We ran DFT (r2SCAN) on In3Ti2N5 (space group P3) and found that its unit cell volume (Z = 8) is 1058 Å³.